Calculated properties

formula & space group & theory & result \\
\hline
monoclinic ordered W$_{0.5}$Mo$_{0.5}$S$_{0.5}$Se$_{1.5}$ & P2$_1$/m, #11 & MACE-MPA-0+D3(BJ) (machine-learned potential) & unit cell volume 240.0 Å³; number of atoms in the cell 12 \\
B1 rubidium iodide & - & r2SCAN meta-GGA & unit cell volume (8 atoms) 405.8 Å³; volume per atom 50.73 Å³ \\
Cs3MoO8 & I-42m & r2SCAN meta-GGA & unit cell volume 456.2 Å³; number of atoms in the cell 24; volume per atom 19.01 Å³ \\
SrY3Al8 & R3m & r2SCAN meta-GGA & unit cell volume (hexagonal axes, Z = 3) 752.4 Å³ \\
monoclinic RhAt$_3$ & C2/m, #12 & r²SCAN+rVV10 & unit cell volume 562.9 Å³; number of formula units Z 4; volume per atom 35.18 Å³ \\
cubic titanium trialuminide & - & DFT (PBEsol) & unit cell volume (Z = 1) 61.56 Å³ \\
cubic Al$_4$NbTa & F$\bar{4}$3m, #216 & PET-MAD-S 1.6 (machine-learned potential) & unit cell volume 372.3 Å³; number of formula units Z 4 \\
rhombohedral Mn$_2$Bi$_2$Cs$_3$O$_9$ & R32, #155 & r²SCAN+U & unit cell volume (hexagonal axes) 922.6 Å³; number of atoms in the cell 48; volume per atom 19.22 Å³ \\
hexagonal GdHSe & P$\bar{6}$m2, #187 & r2SCAN meta-GGA & unit cell volume (3 atoms) 51.60 Å³; volume per atom 17.20 Å³ \\
hexagonal Au$_3$Ni$_2$Ti$_3$ & P$\bar{6}$2m, #189 & optPBE-vdW & unit cell volume 125.5 Å³; number of atoms in the cell 8 \\
cubic VKN$_2$ & Fd$\bar{3}$m, #227 & DFT (PBEsol) & unit cell volume (Z = 8) 551.8 Å³; volume per atom 17.24 Å³ \\
orthorhombic SrCu$_{2}$SiTe$_{4}$ & I222, orthorhombic & r2SCAN meta-GGA & unit cell volume (Z = 2) 475.1 Å³; volume per atom 29.70 Å³ \\
TaSi4C5 & R3m & GFN1-xTB (tight binding) & unit cell volume (hexagonal axes, Z = 3) 353.2 Å³ \\
triclinic Fe$_{15}$O$_{16}$ & P1, #1 & r²SCAN+U & unit cell volume 330.2 Å³; number of atoms in the cell 31 \\
Cr3Pd2 & Fmmm & HSE06 hybrid DFT & unit cell volume 253.7 Å³; number of formula units Z 4; volume per atom 12.69 Å³ \\
monoclinic SnBeF$_4$ & P2$_1$, #4 & r2SCAN meta-GGA & unit cell volume (12 atoms) 173.2 Å³; volume per atom 14.43 Å³ \\